Compound & Symmetry & Method & Field gradient Vzz (V) [×10²¹ V/m²] & Field gradient's asymmetry (V) & Quadrupole coupling size (V) [MHz] & Highest NQR line (V) [MHz] & Field gradient Vzz (In) [×10²¹ V/m²] & Field gradient's asymmetry (In) \\
\hline
InPd8V2 & C2/m, No. 12 & r²SCAN & 1.62 & 0.65 & 2.04 & 0.417 & -5.17 & 0.14 \\